First-principles data

crystal, space group, theory, result
Cd2SSe, P3m1, PBEsol, cell volume V 105.9 Å³; number of formula units Z 1; volume per atom 26.48 Å³
KNaZrCl6, I-4, r2SCAN, unit-cell volume 493.7 Å³; number of atoms in the cell 18; volume per atom 27.43 Å³
C5H5FBrN, P21/m, rVV10, volume of the conventional unit cell (26 atoms) 313.5 Å³
Ba2ZrSnO6, Fm-3m, PBE, volume of the conventional unit cell (Z = 4) 592.0 Å³; volume per atom 14.80 Å³
In2Ga2P3Bi, Cm, PBE, conventional cell volume (Z = 2) 425.3 Å³
La4PdCuZn2, P-6m2, rVV10, unit-cell volume (8 atoms) 220.2 Å³
La2ScAlO6, P-6m2, LDA, conventional cell volume (Z = 1) 137.7 Å³
osmium diselenide, Pnnm, r2SCAN, conventional cell volume (6 atoms) 111.5 Å³; volume per atom 18.59 Å³
SnGe3, P-3m1, PBE, unit cell volume (8 atoms) 216.9 Å³
GaAlN2, P3m1, PBEsol, volume of the conventional unit cell 43.77 Å³; number of formula units Z 1
Mg2CrO4, Fd-3m, PBE, unit cell volume (56 atoms) 586.9 Å³; volume per atom 10.48 Å³
LaRu3GeSi, P63/mmc, SevenNet-l3i5 (machine-learned potential), unit cell volume 209.6 Å³; number of formula units Z 2